PW91 predicts that Be4MnZn (space group F-43m) has a net moment per formula unit of 2.67 μB.

r2SCAN meta-GGA gives CaRuB4 (space group Cmmm) a net moment per formula unit of 0.00 μB.

PBE+U predicts that LiEu4B3N6 (space group Im-3m) has a net moment per formula unit of 28.0 μB.

r2SCAN meta-GGA gives NaMn4SbSe3 (space group Imm2) a net moment per formula unit of 0.00 μB.

r2SCAN meta-GGA gives Ta5CuAu3 (space group I4mm) a net moment per formula unit of 0.00 μB.

r2SCAN meta-GGA gives Sc2O2(SeO3) (space group P21/c) a net moment per formula unit of 0.00 μB.

r2SCAN meta-GGA predicts that Cs2NiF4 (space group I4/mmm) has a net moment per formula unit of 0.00 μB.

r2SCAN+rVV10 predicts that Na2PbUTe4 (space group P2/m) has a net moment per formula unit of 0.00 μB.

GGA-PBEsol predicts that elpasolite-type K2NaGaF6 (space group Fm-3m) has a net moment per formula unit of 0.00 μB.

GGA-PBE predicts that Fe3As (space group Pm-3m) has a net moment per formula unit of 7.8 μB.

DFT-LDA gives Ca3Mg3PdAl2 (space group P-62m) a net moment per formula unit of 0.00 μB.

r2SCAN meta-GGA predicts that Ag10AuTc(PO4)4 (space group I-4) (remark: the magnetic order is undecided) has a net moment per formula unit of 4.00 μB.

HSE06 hybrid DFT gives Ni5Pb (space group R32) (remark: another spin order may be lower) a net moment per formula unit of 3.15 μB.

DFT-LDA predicts that FeNi2 (space group Fmmm) (remark: another spin order may be lower) has a net moment per formula unit of 3.94 μB.

DFT-LDA predicts that Co3PdFe3 (space group R3) (remark: another spin order may be lower) has a net moment per formula unit of 12.71 μB.

r2SCAN meta-GGA predicts that FeNi5Al4 (space group P4/mmm) has a net moment per formula unit of 3.89 μB.